Computed values

Crystal & Space group & System & Theory & DOS within ~0.4 eV of E_F [states/eV per atom] \\
\hline
Ti3Pt4Si4 & C2/m & Ga substituting for Si (next to 6 Pt and 3 Ti), 1 in 12 & HSE06 & 0.305 \\
TiAl2 & Cmmm & Ru substituting for Al (site 1 of 3), 12.5% Ru & r2SCAN & 0.662 \\